Calculated properties

Calculations on Ta5Rh (space group P4/mmm) with DFT (LDA) yield a unit-cell volume (6 atoms) of 99.21 Å³ and a volume per atom of 16.53 Å³.
Calculations on Cd₃HgZn₂S₆ (space group P3m1) with r2SCAN+D3(BJ) yield a cell volume V of 277.0 Å³, a number of atoms in the cell of 12 and a volume per atom of 23.09 Å³.
With DFT-PBE, we obtain for AuCs (space group Pm3̄m) a volume of the unit cell of 83.34 Å³ and a number of atoms in the cell of 2.
With DFT-PBEsol, we obtain for GaAl₅SbAs₅ (space group P3m1) a unit cell volume (12 atoms) of 285.6 Å³.
With PBE+D3(BJ), we obtain for WSnSe4 (space group P-6m2) a cell volume V (Z = 1) of 134.0 Å³.
Calculations on SrAlGe (space group P6̄m2) with DFT-PBEsol yield a volume of the unit cell of 74.10 Å³ and a number of atoms in the cell of 3.
Calculations on Al₈P₃As₄Sb (space group Pm) with PET-OMAD-S (machine-learned potential) yield a unit cell volume of 361.8 Å³ and a number of formula units Z of 1.
With r2SCAN+SOC, we obtain for Ti3As4 (space group Pnma) a volume of the conventional unit cell of 516.5 Å³ and a number of formula units Z of 4.